At the PBEsol level, LuBa$_{2}$AsO$_{6}$ in Fm$\bar{3}$m shows a unit-cell volume of 533.7 Å³ and a number of atoms in the cell of 40.

At the r2SCAN level, ZnCd$_{2}$MgS$_{4}$ in P3m1 shows a unit cell volume of 185.9 Å³ and a number of atoms in the cell of 8.

According to r2SCAN, Sc$_{2}$Se$_{3}$ in Fddd has a volume of the conventional unit cell of 1939 Å³ and a number of atoms in the cell of 80.

According to PBEsol, Ti4Mn2Rh4Au2AlGa3 in Fmm2 has a volume of the conventional unit cell (64 atoms) of 893.5 Å³ and a volume per atom of 13.96 Å³.

At the PBE level, Cs6RbPdTe2 in P1 shows a unit cell volume (Z = 2) of 1227 Å³.

According to r2SCAN0, Be31FeO32 in Fmm2 has a volume of the conventional unit cell of 1830 Å³ and a number of atoms in the cell of 256.

At the r2SCAN level, Rh5Sn in Cmmm shows a unit cell volume (12 atoms) of 175.8 Å³.

According to r2SCAN+rVV10, defect chalcopyrite CdGa2S4 in I-4 has a unit-cell volume (14 atoms) of 313.2 Å³.